{"compound": "AlInLi2Se4", "space_group": "I-42m", "method": "HSE06", "volume of the unit cell [Å³]": 391.2, "number of formula units Z": 2, "volume per atom [Å³]": 24.45}